Na<sub>9</sub>Ag<sub>3</sub>Sb<sub>4</sub>O<sub>16</sub> (space group P2); hybrid DFT (HSE06); cell volume V (32 atoms): 413.3 Å³
Sr<sub>3</sub>Ti<sub>2</sub>O<sub>6</sub> (space group I4/mmm); PET-OMat-S (machine-learned potential); unit cell volume (Z = 2): 314.8 Å³; volume per atom: 14.31 Å³